{"formula": "Cu16Hg7ZnGe8S32", "sg": "Cm", "xc": "r2SCANh", "volume of the conventional unit cell (128 atoms) [Å³]": 2522}
{"formula": "BCN", "sg": "Cmc21", "xc": "r2SCANh", "unit cell volume (24 atoms) [Å³]": 223.9}
{"formula": "Li4AgI5", "sg": "Pna21", "xc": "r2SCAN+rVV10", "cell volume (40 atoms) [Å³]": 1299, "volume per atom [Å³]": 32.48}
{"formula": "Ba2SrTi3O9", "sg": "P4mm", "xc": "PW91", "unit cell volume [Å³]": 194.3, "number of atoms in the cell": 15}
{"formula": "rutile hafnium oxide", "sg": "P42/mnm", "xc": "r²SCAN", "volume of the conventional unit cell (Z = 2) [Å³]": 74.39}
{"formula": "CaHfS3 (calcium hafnium sulfide)", "sg": "Pnma", "xc": "r2SCAN+rVV10", "cell volume V (Z = 4) [Å³]": 432.0}
{"formula": "Cd3Pb2Se3TeS", "sg": "Cm", "xc": "HSE06", "cell volume [Å³]": 668.5, "number of atoms in the cell": 20}
{"formula": "ZnMn2Te3", "sg": "P-3m1", "xc": "GGA-PBE", "cell volume [Å³]": 287.5, "number of atoms in the cell": 12}
{"formula": "stannite silver zinc tin sulfide", "xc": "LDA", "volume of the conventional unit cell [Å³]": 350.6, "number of formula units Z": 2}
{"formula": "Hf2S2SeTe", "sg": "Pm", "xc": "rVV10", "volume of the conventional unit cell [Å³]": 154.3, "number of formula units Z": 1}
{"formula": "BaMoN2", "sg": "P4/nmm", "xc": "r²SCAN", "unit-cell volume (8 atoms) [Å³]": 131.5}
{"formula": "AgGaSe2", "sg": "P42/m", "xc": "PET-OMAD-S (machine-learned potential)", "unit cell volume (Z = 2) [Å³]": 234.6, "volume per atom [Å³]": 29.32}
{"formula": "Pb2CdSeTe2", "sg": "C2/m", "xc": "PET-OMAD-S (machine-learned potential)", "volume of the unit cell (Z = 4) [Å³]": 708.8}
{"formula": "Rh", "sg": "Fm-3m", "xc": "GGA-PBE", "cell volume (4 atoms) [Å³]": 56.59}
{"formula": "TmS (thulium monosulfide)", "sg": "Fm-3m", "xc": "r²SCAN", "unit cell volume [Å³]": 158.1, "number of formula units Z": 4, "volume per atom [Å³]": 19.76}
{"formula": "BaCuSi", "sg": "P213", "xc": "r²SCAN", "cell volume (12 atoms) [Å³]": 289.8}
{"formula": "PdMg3", "sg": "Pm-3m", "xc": "GGA-PBEsol", "unit-cell volume [Å³]": 71.89, "number of atoms in the cell": 4}
{"formula": "simple cubic germanium", "sg": "Pm-3m", "xc": "LDA", "unit cell volume (1 atom) [Å³]": 18.49}
{"formula": "LiAg3", "sg": "I4/mmm", "xc": "r²SCAN", "unit-cell volume [Å³]": 132.6, "number of atoms in the cell": 8}
{"formula": "LaSbTe", "sg": "P4/nmm", "xc": "GGA-PBE", "cell volume V [Å³]": 188.7, "number of atoms in the cell": 6}
{"formula": "Ge2Nb4GaSiSb4", "sg": "I-42m", "xc": "HSE06", "volume of the conventional unit cell [Å³]": 445.8, "number of formula units Z": 2}
{"formula": "ZnTlAlSeTe3", "sg": "P1", "xc": "GGA-PBEsol", "conventional cell volume (Z = 1) [Å³]": 210.5}
{"formula": "ordered W0.5Mo0.5S2", "sg": "P-6m2", "xc": "rev-vdW-DF2", "unit cell volume [Å³]": 107.3, "number of atoms in the cell": 6}
{"formula": "LaMoO3", "sg": "Pnma", "xc": "r2SCAN+U+rVV10", "conventional cell volume (20 atoms) [Å³]": 266.8}
{"formula": "CdSe (cadmium selenide)", "sg": "P63/mmc", "xc": "SevenNet-l3i5 (machine-learned potential)", "unit-cell volume [Å³]": 96.03, "number of formula units Z": 2, "volume per atom [Å³]": 24.01}
{"formula": "Ti5Ta4Nb2", "sg": "P-1", "xc": "r²SCAN", "unit cell volume [Å³]": 194.8, "number of atoms in the cell": 11, "volume per atom [Å³]": 17.71}
{"formula": "MnCo2Zn", "sg": "Fm-3m", "xc": "r²SCAN", "volume of the unit cell (Z = 4) [Å³]": 188.9}
{"formula": "C6H18Si2Te", "sg": "C2/c", "xc": "r2SCAN+rVV10", "volume of the conventional unit cell [Å³]": 1155, "number of atoms in the cell": 108}
{"formula": "InBr3", "sg": "C2/m", "xc": "rVV10", "volume of the conventional unit cell [Å³]": 507.8, "number of atoms in the cell": 16}
{"formula": "Cd", "sg": "Fm-3m", "xc": "PBEsol+D3(BJ)", "conventional cell volume (4 atoms) [Å³]": 78.56}
{"formula": "TiVO4", "sg": "Cmmm", "xc": "GGA-PBE", "unit cell volume (12 atoms) [Å³]": 124.6, "volume per atom [Å³]": 10.38}
{"formula": "Ce4B4At5", "sg": "C2/m", "xc": "r2SCAN+rVV10", "volume of the unit cell (Z = 2) [Å³]": 832.0, "volume per atom [Å³]": 32.00}